Calculated properties

With HSE, we obtain for Co2Ni3Pt4 [C2/m] a near-Fermi-level density of states (DOS, window half-width ≈ 0.2 eV) of 0.333 states/eV per atom, a spin polarisation of the electronic states near the Fermi level of -27.10 % and a largest on-site spin moment of 2.324 μ_B.

Calculations on Al2GeSe6Zn [P2] with r²SCAN+rVV10 yield an E_f of -0.8 eV per atom.

With r²SCAN+rVV10, we obtain for CuGe2Sr3 [Pnma] an E_f of -0.5 eV per atom.

With GGA-PBEsol, we obtain for ordered HgSe0.75Te0.25 [R3m] (at the lattice parameters of Cd4Se3Te) a lowest optical-branch frequency at the BZ center (negative for an imaginary mode) of 15.53 cm-1.